We ran r2SCAN on GaPSZn (space group R3m) and found that its G is 47 GPa and its Young's modulus is 118 GPa.
When CaCu₂S₄Sn (space group I-42m) is calculated with r2SCAN, the largest linear electro-optic coefficient is 4.99 pm/V, the maximum electro-optic figure of merit n³r is 95.2 pm/V and the maximum electro-optic figure of merit n³r/ε (ε along the field) is 9.71 pm/V.